Calculated properties

| Crystal | Space group | Case | Method | Remark | Result |
|---|---|---|---|---|---|
| D1a WNi₄ | - | in the unit cell of MnNi₄ | PBEsol+DMFT | - | largest persistent d-electron local moment in the paramagnet 0.077 μ_B; largest instantaneous d-shell moment m_inst 1.037 μ_B; QP mass enhancement 1.336 |
| Nd₃RuO₇ | Amm2, #38 | at a temperature of 300 K | r²SCAN | - | frequency below which phonons contribute 50% of κL 47 cm-1; frequency below which phonons contribute 90% of κL 259 cm-1 |
| HgZnS₂ | Pmn2₁, #31 | at a temperature of 300 K | r²SCAN | - | lattice thermal conductivity 1.3 W m⁻¹ K⁻¹; κ_lat without phonon-isotope scattering 1.4 W m⁻¹ K⁻¹; lattice contribution to the thermal conductivity with 100 nm grains 0.97 W m⁻¹ K⁻¹; lattice component of thermal diffusivity 0.79 mm²/s; CV per unit volume 1.70 MJ/(m³ K); heat-capacity-weighted anharmonic phonon linewidth as a percentage of frequency 3.7 |
| TeSe₂ | R3̄m, #166 | - | r2SCAN+rVV10 | - | effective mass of conduction electrons within the a–b plane 0.10 mₑ; electron effective mass along the c axis 0.13 mₑ |
| Pb₄MgSe₅ | R3̄m, #166 | - | GGA-PBEsol | - | me* 0.21 mₑ |
| CrMnB | C2/c, #15 | - | r²SCAN | - | ΔEf -0.25 eV per atom |
| Cu₆NbVTe₈ | P4̄2m, #111 | point defect Hᵢ | r2SCAN+rVV10 with HSE06 band edges | - | PL band width W(300 K) for hole capture by the -1 state 0.22 eV |
| ErAu₄ | I4/m, #87 | - | r²SCAN | 4f levels left out | calculated energy gap including spin-orbit interaction 0.00 eV |
| Ti(AsO₄)F | C2/c, #15 | at a temperature of 600 K | r²SCAN | - | third-order force as a percentage of the second-order force for classical thermal displacements 22; four-phonon share of heat-carrying phonon scattering in per cent 21; coherences' conductivity κC as a percentage of total lattice thermal conductivity 29 |
| Ti₆MnRu₅ | Immm, #71 | - | r²SCAN | - | occupation n_3d per Ti atom 2.8; DOS-weighted average of E − EF over occupied Ti 3d states -2.32 eV; occupation n_3d per Mn atom 6.0; DOS-weighted average of E − EF over occupied Mn 3d states -1.23 eV; occupation n_4d per Ru atom 7.4; DOS-weighted average of E − EF over occupied Ru 4d states -2.77 eV |
| Ba₄Pt₂Cl | R3̄m, #166 | - | r2SCAN+rVV10 | - | average partial charge on barium by Bader partitioning 1.07 e; average partial charge on platinum by Bader partitioning -1.69 e; average partial charge on chlorine by Bader partitioning -0.89 e |
| NaBiSe₂ | C2/c, #15 | (001) facet | r2SCAN+rVV10 | - | specific surface energy 0.39 J m⁻² |
| Co4ZnGa11 | P2/m | - | r²SCAN | - | maximum ρλ over the transport axes 53.8 ×10⁻¹⁶ Ω m² |
| Ta₃NbW₄ | Cmmm, #65 | - | PET-MAD-S 1.6 (machine-learned potential) | - | modulus of rigidity (Hill average) 58.33 GPa; modulus of elasticity (Hill average) 157.8 GPa; isotropic Poisson ratio (VRH) 0.352; vL (polycrystal) 3.896 km s⁻¹; vt (polycrystal) 1.860 km s⁻¹; elastic Debye temperature θD 242.8 K |
| La₄RhPt₃ | Pmm2, #25 | - | r²SCAN | - | elastic modulus c11 120 GPa; elastic modulus c12 78.1 GPa; elastic modulus c13 63.3 GPa; elastic modulus c22 110 GPa; elastic modulus c23 85.3 GPa; elastic modulus c33 108 GPa |
| Mg₃MnAu₁₂ | P4/mmm, #123 | - | r²SCAN | - | ΔEf -0.34 eV per atom |
| BaTiIr | P4/nmm, #129 | - | r²SCAN | - | net spin moment 0.00 Bohr magnetons per atom |
| Y₂Ru₃Ga | R3̄m, #166 | - | r²SCAN | - | magnetization 0.22 T; spin polarization at EF 15 % |
| HfMnAl | Imma, #74 | - | r²SCAN | - | ΔEf -0.39 eV per atom |
| Cd₂OSe | I4̄2d, #122 | point defect Beᵢ | a hydrogen-like model (on r2SCAN's band mass) | a hydrogen-like estimate | defect donor level below the conduction band edge 0.01 eV; depth ΔE of the deepest defect level from the closer of Ec and Ev 0.03 eV |
| Y₂Rh₃Si | R3̄m, #166 | point defect Bᵢ×, simulation box of 24 atoms | SCAN+rVV10 | - | density of states within about 0.4 eV of the Fermi energy 0.452 states/eV per atom |
| La₃YTi₄O₁₄ | R3̄m, #166 | - | r²SCAN | has imaginary modes | lowest phonon frequency ω_min (imaginary shown as negative) -86 cm-1; maximum phonon frequency 760 cm-1 |
| Cu2VSeS3 | Cm | - | r2SCAN+D3(BJ) | - | average nearest-neighbor distance around S (CN = 3) 2.225 Å; average nearest-neighbor distance around Se (CN = 3) 2.363 Å |
| Zn3MoN4 | Pmn21 | - | r²SCAN | - | ΔEf -0.36 eV per atom |